First-principles data

tetrafluorobenzene [P2₁/c]
functional: r2SCAN+rVV10
unit cell volume: 253.4 Å³
number of formula units Z: 2
volume per atom: 10.56 Å³

ordered In₀.₅Ga₀.₅B₂ [Immm]
functional: PBEsol
unit cell volume: 125.0 Å³
number of atoms in the cell: 12

VIrGa [P6̄2m]
functional: BEEF-vdW
unit cell volume (9 atoms): 129.1 Å³

B1 potassium fluoride
functional: r2SCAN
unit cell volume (8 atoms): 150.4 Å³

HgGa₂I₂ [R3̄m]
functional: r2SCAN+rVV10
unit cell volume (hexagonal axes, Z = 3): 480.0 Å³
volume per atom: 32.00 Å³

Rh₅Au [P4/mmm]
functional: optB88-vdW
unit cell volume: 88.20 Å³
number of formula units Z: 1
volume per atom: 14.70 Å³

MgAlInPbO₆ [R3]
functional: PBEsol
unit cell volume (hexagonal axes, 30 atoms): 341.6 Å³
volume per atom: 11.39 Å³

Ti₂Ga₅Ge [P4/mmm]
functional: r2SCAN
unit cell volume: 123.8 Å³
number of formula units Z: 1
volume per atom: 15.47 Å³

CsPbInCl₆ [P312]
functional: r2SCAN+rVV10
unit cell volume: 322.7 Å³
number of atoms in the cell: 9

HfZrTiN3 [C2]
functional: PBEsol
unit cell volume: 131.0 Å³
number of formula units Z: 2
volume per atom: 10.92 Å³

V₂MoGe₂ [P4/mbm]
functional: PBEsol
unit cell volume (10 atoms): 141.1 Å³

NiPt₂ [I4/mmm]
functional: PET-OMat-S (machine-learned potential)
unit cell volume: 84.41 Å³
number of formula units Z: 2

LiIn₅ [P4/mmm]
functional: r2SCAN
unit cell volume (Z = 1): 144.8 Å³

Ta2Ir5Cu [P4/mmm]
functional: PBE
unit cell volume (8 atoms): 118.9 Å³

LiIn₃ [Pm3̄m]
functional: r2SCAN+D3(BJ)-ATM
unit cell volume (4 atoms): 89.68 Å³

MoP2 [P63/mmc]
functional: PET-OMAD-S (machine-learned potential)
unit cell volume: 95.67 Å³
number of formula units Z: 2

LiMgCuSn [F4̄3m]
functional: HSE06
unit cell volume: 268.4 Å³
number of formula units Z: 4

Hf3Zr3SiN7 [I4mm]
functional: PBE
unit cell volume: 325.6 Å³
number of formula units Z: 2

L12 TaRh₃
functional: MS2
unit cell volume: 56.92 Å³
number of formula units Z: 1

HgCoO₂ [Fdd2]
functional: r2SCAN+U
unit cell volume: 532.5 Å³
number of atoms in the cell: 32
volume per atom: 16.64 Å³

germanium-II
functional: PBEsol
unit cell volume: 73.42 Å³
number of atoms in the cell: 4

ordered Sn₁.₅Si₁.₅Pb₂ [Cm]
functional: MACE-MPA-0 (machine-learned potential)
unit cell volume (20 atoms): 647.5 Å³
volume per atom: 32.38 Å³

Nb₅VW₄ [P4/mmm]
functional: PBEsol
unit cell volume: 162.8 Å³
number of formula units Z: 1
volume per atom: 16.28 Å³

stannite Cu₂HgSnS₄
functional: PET-OMat-S (machine-learned potential)
unit cell volume (Z = 2): 350.0 Å³